Calculated properties

Ga2AuLiTe4 in I-42m, temperature: 300 by Boltzmann equation in r2SCAN+rVV10 → κl,avg (300 K, phonon BTE, r2SCAN) 0.83 W/(m·K), lowest principal lattice thermal conductivity at room temperature from the phonon Boltzmann equation with r2SCAN force constants 0.46 W/(m·K), r2SCAN Boltzmann-transport lattice thermal conductivity anisotropy (highest/lowest direction) at room temperature 2.23, r2SCAN BTE mode-averaged phonon linewidth normalized by frequency at room temperature 5.75 %, off-diagonal share of the lattice thermal conductivity at room temperature from r2SCAN Boltzmann transport 13.30 %
hexagonal Co (0001) on a cubic VN (100) substrate by r2SCAN+rVV10 → shortest interfacial contact distance 1.92 Å
Pd3LaGe2 in P63/mmc by DFT (r2SCAN) → average QTAIM charge of La 1.60 e, average QTAIM charge of Pd -0.47 e, average QTAIM charge of Ge -0.10 e
AlLa3C3 in Pmma by r2SCAN+D4 → bulk modulus B 65 GPa
ScZr in Pmmn by DFT (r2SCAN) → R at λ = 450 nm 58 %, R at λ = 550 nm 56 %, R at λ = 633 nm 56 %, R at λ = 650 nm 56 %
alpha-Tb2S3, interstitial S, under the most favorable growth conditions for the defect by r2SCAN with HSE06 band edges (remark: further charges may be stable) → midgap formation energy 1.57 eV
Rh4Ti2ZrAs4 in Pm by DFT (r2SCAN) → formation enthalpy -0.86 eV per atom
Hf2N in Pnnm, (010) surface, 5.4 Å film by hybrid DFT (HSE06) (remark: doubtful: it includes the strain energy of another functional's geometry) → surface energy 2.65 J/m2
triclinic WO3, (001) face, O termination above WO2 by DFT (r2SCAN) → O surface-atom displacement along the outward normal, referenced to the slab center 0.18 Å
Zn4LaSi3 in P4/mmm by DFT (r2SCAN) → absolute value of the nuclear quadrupole coupling constant of zinc 7.70 MHz, highest nuclear quadrupole resonance frequency of zinc 2.31 MHz
MgCdGe2P4 in I-4, (110) surface by r2SCAN+rVV10 → semilocal electron affinity χ = E_vac − EC 3.80 eV, surface semi-local DFT ionization potential (IP) 5.51 eV
KNO3 phase II by DFT (r2SCAN) → elastic modulus c11 22.7 GPa, elastic modulus c12 11.2 GPa, elastic modulus c13 12.4 GPa, elastic modulus c22 44.4 GPa, elastic modulus c23 18.9 GPa, elastic modulus c33 36.6 GPa
scheelite-type WBaO4 in I41/a by DFT-PBE → C33 76.8 GPa, C44 24.9 GPa, C66 29.1 GPa
Nb3ScC3 in Pm-3m by DFT (r2SCAN) → volume 12.8 Å³ per atom
C6H20CoN2O12 in P-1 by r2SCAN+U+rVV10 shifted to the HSE06 gap → direct absorption onset at α = 1 μm⁻¹ 5.54 eV, calculated energy difference ΔE (absorption onset minus band gap) 0.70 eV, direct absorption onset at α = 10 μm⁻¹ 6.59 eV, 589 nm absorption coefficient due to k-conserving transitions 0.00 per μm, theoretical maximum power conversion efficiency of a 0.5 μm thick solar cell from direct absorption 0.0 %
Pt7ZnSi2 in I4/mmm by DFT (r2SCAN) → average QTAIM charge of Pt -0.60 e, average QTAIM charge of Zn 0.81 e, average QTAIM charge of Si 1.69 e